DFT results

Formula & Symmetry & Functional & Remark & Result \\
\hline
Na₂LaO₆I & R3̄ & PBEsol & without LO-TO splitting & highest optical phonon frequency at Γ 730 1/cm \\
SrZrTeO₆ & P312 & r2SCAN & - & lattice thermal conductivity along the a axis at 300 K from the Boltzmann transport equation with r2SCAN 6.05 W/(m·K); b-axis lattice thermal conductivity at 300 K from the Boltzmann transport equation with r2SCAN 6.05 W/(m·K); lattice thermal conductivity along the c axis at 300 K (BTE, r2SCAN) 3.43 W/(m·K); Λ50 at 300 K (phonon BTE, r2SCAN) 24.4 nm; mean κ_lat at 300 K with no phonon–isotope scattering (r2SCAN phonon BTE) 5.23 W/(m·K); Γ_4ph/Γ_total of heat-carrying phonons at 300 K (r2SCAN, BTE) 5.6 % \\
CdS(101̄0) covered by IrSi & - & r2SCAN & - & interface energy per unit area 1.67 J m-2 \\
Sr3YAl8 & R3m & r2SCAN & - & electric field gradient Vzz at Y 0.45 ×10²¹ V/m²; (Vxx − Vyy)/Vzz at the Y site 0.00 \\
Ra₃Cu₂H₈ & R3̄m & r2SCAN & - & average net Bader charge per Ra atom 1.45 e; average net Bader charge per Cu atom 0.16 e; average net Bader charge per H atom -0.58 e \\
Ba3Au2Sb2 & C2/m & r2SCAN+rVV10 & - & electronic density of states N(EF) with SO coupling 0.49 per eV per atom \\
Mg₂MoRh₅B₂ & P4/mbm & r2SCAN & - & interband imaginary permittivity ε″ at 0.5 eV 55; interband imaginary permittivity ε″ at 0.75 eV 37; interband imaginary permittivity ε″ at 1 eV 34; interband imaginary permittivity ε″ at 1.25 eV 27; interband imaginary permittivity ε″ at 1.5 eV 21; interband imaginary permittivity ε″ at 2 eV 19 \\
antiperovskite Mg3AsN & Pm-3m & r2SCAN & - & volume 15 A^3/atom \\
PdPtHg2 & I4/mmm & r2SCAN & - & volumetric mass density 16.61 g/cm3; energy relative to competing phases 31 meV atom⁻¹; E_coh 2.79 eV per atom; Fermi-level density of states 0.24 per eV per atom \\
CdZnTeSe & R3m & HSE06 with spin-orbit coupling & - & difference between the direct and fundamental band gaps (HSE06+SOC) 0.00 eV; SOC-induced band gap narrowing (HSE06) 0.27 eV \\
amorphous Sb₀.₅₇Te₀.₂₈Se₀.₁₅ & - & r2SCAN with HSE06's shift & a learned potential made the glass & refractive index n at λ = 1550 nm 5.219 \\
stannous phosphite (SnHPO₃) & Cc & r2SCAN and r2SCAN+rVV10 & signs depend on the cell's orientation & electro-optical coefficient r23 -1.66 pm/V; electro-optical coefficient r21 -1.07 pm/V; electro-optical coefficient r62 0.45 pm/V; electro-optical coefficient r42 0.43 pm/V \\
CsCuBeS2 & Cmme & r2SCAN & - & distance between the nearest beryllium and sulfur atoms 2.15 Å; distance between the nearest copper and sulfur atoms 2.16 Å; distance between the nearest cesium and sulfur atoms 3.53 Å \\
Ag2MgGeS4 & P-42m & Boltzmann equation in r2SCAN & - & fractional contribution of intermode tunnelling to κph at T = 300 K from the phonon Boltzmann equation in r2SCAN 13.51 %; anisotropy factor κ_lat(max)/κ_lat(min) at T = 300 K from the BTE with the r2SCAN meta-GGA 1.66; κ_lat along the lowest-conductivity axis (T = 300 K, BTE, r²SCAN) 0.82 W/(m·K); mean relative phonon linewidth at 300 K (BTE, r2SCAN) 5.25 %; direction-averaged lattice contribution to the thermal conductivity at 300 K from Boltzmann transport theory at the r2SCAN level 1.18 W/(m·K) \\
corundum-type Mg₄Ta₂O₉ & P3̄c1 & derived from a search for surface states (r2SCAN) & may differ on a face or cut of like energy & semi-local surface gap normalised to the bulk value, Eg,surf/Eg,bulk 99 % \\
Y(SeO₃)Br & Pnma & r2SCAN & - & hull distance 0.0 meV atom⁻¹; E_coh 4.87 eV per atom; volumetric mass density 4.21 g/cm3 \\